Al2S3 (aluminum sulfide) (space group I41/amd), p-type transport / HSE06 with spin–orbit coupling / 300 K Seebeck coefficient when doped to 1e+18 carriers per cubic centimeter 631 μV/K / 300 K Seebeck coefficient when doped to 1e+19 carriers per cubic centimeter 433 μV/K / 300 K Seebeck coefficient when doped to 1e+20 carriers per cubic centimeter 235 μV/K / 300 K Seebeck coefficient when doped to 1e+21 carriers per cubic centimeter 44 μV/K
Rb3CeSc3Se8 (space group R-3m) / r2SCAN+rVV10 / E(VB) − E(VB−1) 0.00 eV
TiNbGe (space group P4/nmm) / r2SCAN meta-GGA / magnetic moment 0.00 Bohr magnetons per atom
Ge3P4 (space group P-43m), at 600 K / r2SCAN meta-GGA / phonon thermal conductivity 12 W/m·K / κ_lat without phonon-isotope scattering 13 W/m·K / lattice thermal conductivity including grain-boundary scattering (100 nm grains) 7.3 W/m·K / thermal diffusivity α (lattice only) 6.0 mm²/s / volumetric specific heat at constant volume 1.97 MJ/(m³ K) / heat-capacity-weighted anharmonic linewidth-to-frequency ratio in percent 0.72
Ti2Ni3Zn (space group P4/mmm) / r2SCAN meta-GGA / electric field gradient Vzz at Ti 0.12 ×10²¹ V/m² / asymmetry parameter of the electric field gradient at Ti 0.00 / magnitude of CQ(Ti) 0.688 MHz / highest nuclear quadrupole resonance frequency of titanium 0.148 MHz / electric field gradient Vzz at Zn -2.12 ×10²¹ V/m² / asymmetry parameter of the electric field gradient at Zn 0.00
tetragonal molybdenum dioxide (101) on a gallium phosphide (110) substrate / r2SCAN+rVV10 with HSE06 band edges (remark: this method failed a lab check: a barrier's change between two metals on one substrate) / Schottky barrier height for electrons 1.04 eV / Schottky barrier height for holes 1.17 eV
PbAt2 (space group R-3m) / r2SCAN+rVV10 / ΔEf -0.57 eV per atom
Ba2Bi2O7 (space group Imma) / r2SCAN with spin–orbit coupling (remark: The undoped crystal's own electrons and holes change the coefficient by 10 μV/K or more up to 10¹⁸ per cm³ at 600 K and up to 10²⁰ at 900 K, and the second set's often at heavier doping and lower temperature too. Those values, of which some even have their sign reversed, hang on the gap, and on giving electrons and holes the same relaxation time. r2SCAN usually makes a gap too narrow. HSE06 gives these bands a gap of 1.47 eV) / relaxation-time-normalized electrical conductivity of the undoped crystal at 600 K 0.020 ×10¹⁸ per Ω m s / relaxation-time-normalized electrical conductivity of the undoped crystal at 900 K 0.26 ×10¹⁸ per Ω m s
ScNiAs (space group F-43m), (001) in-plane biaxial strain of -1% / DFT-LDA / calculated smallest direct gap 1.386 eV
Dy3CuSnS7 (space group P63) / r2SCAN meta-GGA / rigidity modulus 31.2 GPa / modulus of elasticity in tension 80.8 GPa / Poisson's ratio 0.29 / volumetric mass density 5.82 g/cm³ / modulus of hydrostatic compression 64.9 GPa / universal anisotropy factor AU 0.30 [measured: density = 5.9 g/cm³ (hexagonal, X-ray density)]
Na4BeP2 (space group R-3m) / r2SCAN meta-GGA / ab-plane effective electron mass 0.24 m_0 / effective electron mass in the c direction 0.34 m_0
GaTaO4 (space group Pnc2) / r2SCAN meta-GGA (remark: signs depend on the cell's orientation) / r33 (ionic) 4.73 pm/V / r51 (ionic) 2.00 pm/V / r42 (ionic) 1.88 pm/V / r13 (ionic) 1.83 pm/V / r23 (ionic) 1.11 pm/V
LiEr2(SO4)2F3 (space group Pbcn) / r2SCAN meta-GGA / avg. Bader vol. (Li) 3.4 Å³ / avg. Bader vol. (Er) 12.0 Å³ / avg. Bader vol. (S) 3.3 Å³ / avg. Bader vol. (O) 14.5 Å³ / avg. Bader vol. (F) 12.1 Å³
BiInO3 (space group Pnma) / r2SCAN meta-GGA / ΔEf -1.53 eV per atom
MgAl2Se4 (space group R-3m) / r2SCAN+rVV10 / rigidity modulus 20 GPa / modulus of elasticity in tension 51 GPa
Co5PtAl6 (space group Cmmm) / PBEsol+DMFT / maximum PM-phase persistent d-shell moment 0.312 μB / largest instantaneous d-shell magnetic moment 1.348 μB
MnFeP2 (space group Pmc21) / r2SCAN meta-GGA / ΔEf -0.50 eV per atom
AgCuSnF6 (space group P-31c) / r2SCAN meta-GGA / total ms (with SOC) 0.06 μB per formula unit
Ga4P3Sb (space group Cm), (010) surface, 5.9 Å film / HISS+SOC / calculated smallest direct gap 1.226 eV
TbPtP (space group P-6m2) / r2SCAN meta-GGA / ΔEf -1.53 eV per atom
CdAl2S4 (cadmium thioaluminate) (space group R-3m) / HSE06+D3(BJ) / frequency of the lowest Γ-point optical mode (negative values denote imaginary frequencies) 54.04 cm^-1
RuSi4P4 (space group P1) / r2SCAN with spin–orbit coupling / intrinsic Seebeck coefficient along the direction of highest electrical conductivity at 900 K -670 μV/K / undoped Seebeck coefficient along the second-best conducting direction at 900 K -180 μV/K / intrinsic Seebeck coefficient along the least conductive principal axis at 900 K -138 μV/K
1T-platinum disulfide, N substituting for S / r2SCAN+rVV10 with HSE06 band edges / E_ZPL (hole capture, initial charge -1) 0.81 eV / Franck–Condon relaxation energy on hole trapping by the -1 charge state 0.22 eV / mean phonon energy ħω for hole capture at q = -1 47 meV / lower bound on the electron–phonon coupling strength (Huang–Rhys S) for hole capture at defect charge -1 4.8 / crossing-point barrier for nonradiative multiphonon hole capture by the center in charge state -1 0.39 eV / photoluminescence peak energy for radiative recombination of a valence-band hole with the defect in charge state -1 0.59 eV
UPdGe (space group Pnma) / r2SCAN meta-GGA / average formation energy E_f for a vacancy set 1.75 eV
BaMg2N2 (space group P-3m1) / r2SCAN meta-GGA / frequency of the lowest Γ-point optical mode (negative values denote imaginary frequencies) 82.67 cm^-1
rhodium silicide (110)/ruthenium(0001) interface / r2SCAN+rVV10 / interfacial distance 1.78 angstrom
Sr2TiO3F2 (space group P4/nmm), N substituting for O, crystallographic site 4f, (x, y, z) = (0.75, 0.25, 0.29) / r2SCAN with HSE06 band edges (remark: further charges may be stable) / (0/−) CTL above the VBM 1.84 eV / (0/−) CTL below the CBM 2.12 eV
Au4SiSe4 (space group I-42m), temperature: 900, bands: hse06, carriers: holes, doping: 19 / r2SCAN's bands fitted to HSE06's (with spin-orbit coupling) / band gap used in the calculation (HSE06 with spin-orbit coupling) 0.75 eV
Ba2SrMoO6 (space group C2/m) / r2SCAN meta-GGA / rigidity modulus 35.4 GPa / modulus of elasticity in tension 96.2 GPa / Poisson's ratio 0.36 / volumetric mass density 5.84 g/cm³ / modulus of hydrostatic compression 112 GPa / universal anisotropy factor AU 1.6
Ca3Ag2Si4 (space group C2/m) / r2SCAN meta-GGA / avg. Bader vol. (Ca) 14.4 Å³ / avg. Bader vol. (Ag) 26.1 Å³ / avg. Bader vol. (Si) 25.4 Å³
MnGe5Cl12 (space group C2/m) / r2SCAN+U+rVV10 / in-plane effective electron mass m*e,∥ 0.40 m_0 / electron effective mass mn* (density of states) 1.1 m_0 / Nc at 300 K 3.1e+19 cm⁻³ / gap to the next-higher conduction band in the same spin channel 0.33 eV / ΔE from CBM to opposite-spin CBM 0.00 eV / hole eff. mass 2.5 m_0
corundum-type Mg4Ta2O9 (space group P-3c1), Al on Mg's site, site 4d at 1/3 2/3 0.31 / r2SCAN with HSE06 band edges (remark: further charges may be stable) / (+/0) CTL above the VBM 4.85 eV / (+/0) CTL below the CBM 1.10 eV